LaCuSn (space group P63/mmc, hexagonal) by LDA => volume of the conventional unit cell (6 atoms) 140.3 Å³, volume per atom 23.38 Å³
C12H4F4Cl2O2 (space group P-1) by r²SCAN+D3(BJ) => conventional cell volume (24 atoms) 296.4 Å³, volume per atom 12.35 Å³
Li2SrGeS3Se (space group Cm, monoclinic) by HSE06 => unit-cell volume 349.2 Å³, number of atoms in the cell 16
Li3MoO3Br3 (space group R3, rhombohedral) by r²SCAN => conventional cell volume (hexagonal axes, 30 atoms) 521.3 Å³, volume per atom 17.38 Å³
ordered Hf0.75Zr0.25N (space group Pmmm, orthorhombic) by PBEsol => cell volume (8 atoms) 92.04 Å³
CsTlI2 (space group P4/mmm) by r²SCAN+rVV10 => volume of the unit cell 166.4 Å³, number of atoms in the cell 4
MoGeSi (space group Cmmm, orthorhombic) by MS0 => cell volume (12 atoms) 169.3 Å³
Ge3Sn (space group R3m) by PBEsol => unit cell volume (hexagonal axes) 315.6 Å³, number of formula units Z 3
CoIr2Ni3Si6 (space group P4mm) by r²SCAN => unit cell volume 146.5 Å³, number of formula units Z 1
SnW4S3Se7 (space group P3m1, trigonal) by vdW-DF3-opt2 => cell volume (Z = 1) 308.6 Å³
zinc-blende SrO (space group F-43m, cubic) by rigid-ion Morse (force field) => conventional cell volume (Z = 4) 185.4 Å³
In3GaNAs3 (space group Cm, monoclinic) by HISS => unit cell volume (16 atoms) 365.7 Å³
SrLa2Ag (space group P4mm) by PBEsol => unit cell volume (Z = 1) 130.8 Å³, volume per atom 32.69 Å³
C14H32I4P2Se2 (space group P-1) by r²SCAN+rVV10 => cell volume V (Z = 1) 631.3 Å³, volume per atom 11.69 Å³
Sr3Ti2SnO9 (space group P-3m1) by PBEsol => cell volume 185.2 Å³, number of atoms in the cell 15
La3Au2Pb4 (space group C2/m) by HSEsol => unit cell volume 511.4 Å³, number of atoms in the cell 18
Zr2Ti2CrN5 (space group I4/mmm, tetragonal) by r²SCAN => conventional cell volume 212.8 Å³, number of formula units Z 2
Hg3Cd5S8 (space group R3m) by r²SCAN => volume of the conventional unit cell (hexagonal axes, 48 atoms) 1230 Å³
chalcopyrite CuGaS2 by PBEsol => cell volume V (16 atoms) 292.3 Å³
ReGe2 (space group C2/m, monoclinic) by r²SCAN => unit-cell volume 193.1 Å³, number of atoms in the cell 12, volume per atom 16.09 Å³
Sn6TeSe3S4 (space group P1, triclinic) by PBEsol => unit cell volume 373.6 Å³, number of formula units Z 1
Nb15Mn (space group Cmmm, orthorhombic) by MACE-MPA-0 (machine-learned potential) => unit cell volume (32 atoms) 570.5 Å³
VNi5P (space group P4/mmm, tetragonal) by MACE-MPA-0 (machine-learned potential) => unit-cell volume (7 atoms) 81.32 Å³
La4Ce3AcN8 (space group R-3m, rhombohedral) by r²SCAN => unit cell volume (hexagonal axes, 48 atoms) 864.0 Å³
CsRb2AsS4 (space group I-42m, tetragonal) by r²SCAN+rVV10 => volume of the conventional unit cell (Z = 2) 565.4 Å³
Zr3SSe5 (space group P31m, trigonal) by rev-vdW-DF2 => unit cell volume 224.9 Å³, number of formula units Z 1
Cu2FeAlS4 (space group I-42m) by r²SCAN => cell volume (16 atoms) 292.8 Å³
Ba2CuSi (space group R3m, rhombohedral) by r²SCAN+rVV10 => unit cell volume (hexagonal axes, 12 atoms) 433.0 Å³
In2NP (space group P3m1, trigonal) by AM05 => cell volume V (4 atoms) 80.81 Å³
Ba2LuPO6 (space group Fm-3m) by PBEsol => unit cell volume (40 atoms) 497.9 Å³
pilsenite (Bi4Te3) (space group R-3m, rhombohedral) by PBE+D3(BJ) => volume of the conventional unit cell (hexagonal axes) 711.0 Å³, number of formula units Z 3
Zr6MnSn2 (space group P-62m, hexagonal) by SOGGA11 => conventional cell volume 200.2 Å³, number of formula units Z 1